DFT results

CsKNa2Se2 in P4mm was studied in PBEsol, where its elastic Debye temperature equals 176.9 K.

Li4SrN2 in I41/amd was studied in PBEsol, where its elastic Debye temperature equals 482.4 K.

Na4GaI5 in C2/m was studied in PBEsol, where its elastic Debye temperature equals 154.8 K.

ordered In0.8Ga0.2N in Imm2 was studied in PET-OMAD-S+D3(BJ) (machine-learned potential), where its elastic Debye temperature equals 390.4 K.

Within PBEsol, K2GeMoN4 in I-4 is found to have an elastic Debye temperature of 356.2 K.

Cu2Te2Se in R-3m was studied in HSE06, where its elastic Debye temperature equals 140.8 K.